First-principles data

La5IrSi2 [Pnma] by r²SCAN → avg. Bader vol. (La) 25.4 Å^3, avg. Bader vol. (Ir) 33.9 Å^3, avg. Bader vol. (Si) 35.5 Å^3
NiP2O6 [C2/c] by r2SCAN+U → avg. on-site spring constant k of Ni 196 N/m, avg. on-site spring constant k of P 1039 N/m, avg. on-site spring constant k of O 403 N/m
La3InO6 [Cmc21], F_O, site 8b at 0.16 0.01 0.27, in the growth that favours it most by r2SCAN with HSE06 band edges (remark: further charges may be stable) → formation energy (EF = Eg/2) -0.42 eV
Zr3Te [P4/mmm], P_Te, 1 in 8 by HSE → electronic density of states near the Fermi level (within about 0.4 eV) 0.615 states/eV per atom